Computed values

Compound	Space group	Theory	Centre of the most intense infrared absorption band [cm⁻¹]	Integrated molar absorption coefficient of the strongest IR band [km/mol]	Total infrared absorption intensity [km/mol]	Maximum polar-mode LO frequency ω_LO [cm⁻¹]
ZnPrCsTe3	No. 63	r2SCAN+rVV10 and r2SCAN	106	343	913	192
CuSrF4	No. 140	PBEsol+U	456	320	1229	543
Ca6GeO8	No. 225	DFT-r2SCAN	310	3351	10127	597
CrBa2SbO6	No. 225	r2SCAN+U and HSE06	286	5183	9632	711
Ge2SeS	No. 160	r2SCAN+rVV10 and r2SCAN	228	543	874	355
RhTaGe	No. 216	DFT-r2SCAN	240	1115	1236	281
In2CdGeN4	No. 121	DFT-r2SCAN	520	3411	7978	713
NbCa3N3	No. 63	DFT-r2SCAN	657	1510	6223	767
KAsO3	No. 2	DFT-r2SCAN	771	296	1703	992
SnCa3Si2O9	No. 14	DFT-r2SCAN	921	786	10104	1084
Ag2Cr2O7	P-1	DFT-r2SCAN	735	1639	5640	998
NaMo2P3O12	No. 5	r2SCAN+U and HSE06	971	2322	22611	1250
SrVHO2	P4/mmm	r2SCAN and HSE06	1426	4086	8915	1676
Cu3SrO4	No. 65	r2SCAN and HSE06	539	1729	4211	679
HoMoO4Br	P-1	DFT-r2SCAN	731	1420	5604	981
BiMgCa2Sb	No. 36	r2SCAN+rVV10 and r2SCAN	149	423	1488	273
AlCuP2Se6	No. 146	r2SCAN+rVV10 and r2SCAN	250	1228	2120	486
TiGeTe6	No. 12	r2SCAN+rVV10 and r2SCAN	64	436	2339	292
AgTeO3	No. 11	DFT-r2SCAN	608	454	3804	765
ScAuO2	No. 166	DFT-r2SCAN	362	2053	3357	696
scheelite-type WBaO4	-	DFT-r2SCAN	811	1921	3493	901
AgScC2O6	No. 15	DFT-r2SCAN	1347	2850	9674	1641
Mg2BO3F	No. 62	DFT-r2SCAN	1226	1040	4220	1466
CaSr3Ge2	No. 72	DFT-r2SCAN	152	520	1576	207
Y2Se3	No. 70	r2SCAN+rVV10 and r2SCAN	156	344	1772	250
WY2O6	No. 19	DFT-r2SCAN	432	1054	9973	848
NaSmS2	R-3m	DFT-r2SCAN	179	1239	1604	308
CuDyOSe	No. 129	DFT-r2SCAN	374	1257	2363	574
SrPd2F8	C2/m	r2SCAN and HSE06	574	865	2801	658
Ba3V2O8	R-3m	DFT-r2SCAN	799	4415	8899	935
UCaLiF8	No. 82	r2SCAN+U and HSE06	300	605	3667	560
Mg2SnO4	P4122	DFT-r2SCAN	436	565	4111	718